| crystal | symmetry | theory | volume of the conventional unit cell (hexagonal axes, 12 atoms) [Å³] |
|---|---|---|---|
| rhombohedral YThN2 | R-3m, No. 166 | r2SCAN+rVV10 | 190.9 |